When CsTlTe [C2/m] is calculated with r²SCAN+rVV10, the unit-cell volume is 554.4 Å³ and the number of atoms in the cell is 12.
When CaZn2Sb2 [Amm2] is calculated with PET-OMat-S (machine-learned potential), the unit-cell volume is 265.4 Å³ and the number of formula units Z is 2.
When TaCu2 [P6/mmm] is calculated with HSE, the unit-cell volume (3 atoms) is 41.16 Å³.
When Ca2SnO4 [Pbam] is calculated with r²SCAN+rVV10, the unit-cell volume (14 atoms) is 180.6 Å³.
We ran r²SCAN on Li4Sr3Ge2N6 [C2/m] and found that its unit-cell volume is 387.0 Å³, its number of atoms in the cell is 30 and its volume per atom is 12.90 Å³.
When Tl3SbSe3 [P2_13] is calculated with r²SCAN+rVV10, the unit-cell volume is 844.2 Å³, the number of atoms in the cell is 28 and the volume per atom is 30.15 Å³.
We ran r²SCAN+rVV10 on ZrHSe [Cm] and found that its unit-cell volume is 178.3 Å³, its number of atoms in the cell is 12 and its volume per atom is 14.86 Å³.
We ran GGA-PBEsol on TiNb5W2Al4 [I4mm] and found that its unit-cell volume (24 atoms) is 391.7 Å³.
When AlGaSeS [Pm] is calculated with rVV10, the unit-cell volume is 193.4 Å³ and the number of formula units Z is 2.
We ran HSE06+D3 on Zn2SeIBr [Imm2] and found that its unit-cell volume (10 atoms) is 276.2 Å³.
We ran r²SCAN on HfCo2 [Fd-3m] and found that its unit-cell volume is 312.8 Å³ and its number of formula units Z is 8.
We ran r²SCAN on NaGeI3 [Pm-3m] and found that its unit-cell volume is 199.7 Å³ and its number of atoms in the cell is 5.
When Nb5Cr2 [R-3m] is calculated with PET-OMat-S (machine-learned potential), the unit-cell volume (hexagonal axes, 21 atoms) is 344.8 Å³.
When SrGaSiH [P3m1] is calculated with rev-vdW-DF2, the unit-cell volume (Z = 1) is 74.25 Å³.
When Sr3Pd2Ga [Pnma] is calculated with r²SCAN, the unit-cell volume (24 atoms) is 706.8 Å³.
We ran GGA-PBEsol on SnPb3SSe2Te [Pmm2] and found that its unit-cell volume (8 atoms) is 227.0 Å³ and its volume per atom is 28.38 Å³.
When NbTa3C2 [C2/m] is calculated with rev-vdW-DF2, the unit-cell volume is 331.8 Å³, the number of formula units Z is 4 and the volume per atom is 13.83 Å³.
We ran r²SCAN+rVV10 on Cd4BeS5 [I-4] and found that its unit-cell volume is 447.0 Å³ and its number of formula units Z is 2.
When Ag3SnSb [P2_1/m] is calculated with vdW-DF2, the unit-cell volume (10 atoms) is 252.5 Å³.
We ran MACE-MPA-0 (machine-learned potential) on KGeO [I4/mmm] and found that its unit-cell volume is 277.9 Å³, its number of formula units Z is 4 and its volume per atom is 23.16 Å³.
We ran r²SCAN on MgTi4N5 [I4/m] and found that its unit-cell volume is 189.8 Å³, its number of atoms in the cell is 20 and its volume per atom is 9.490 Å³.
We ran r²SCAN+SOC on TaGeSe2 [P6_3/mmc] and found that its unit-cell volume (8 atoms) is 177.0 Å³ and its volume per atom is 22.12 Å³.
When VAu [P2/m] is calculated with HSE, the unit-cell volume is 90.22 Å³, the number of atoms in the cell is 6 and the volume per atom is 15.04 Å³.
When EuGaAl2As [P3m1] is calculated with MACE-MPA-0 (machine-learned potential), the unit-cell volume is 114.3 Å³ and the number of formula units Z is 1.